{"formula": "Ge2SiS6", "sg": "Ibam", "case": "holes", "xc": "HSE06 with spin–orbit coupling", "thermopower at 900 K for a doping level of 1e+18 cm⁻³ [μV/K]": 715, "thermopower at 900 K for a doping level of 1e+19 cm⁻³ [μV/K]": 516, "thermopower at 900 K for a doping level of 1e+20 cm⁻³ [μV/K]": 320, "thermopower at 900 K for a doping level of 1e+21 cm⁻³ [μV/K]": 133}
{"formula": "cubic rubidium borohydride", "sg": "F-43m", "xc": "r2SCAN+D3", "elastic stiffness constant C33 [GPa]": 39.6, "elastic stiffness constant C44 [GPa]": 5.8, "elastic stiffness constant C66 [GPa]": 5.8}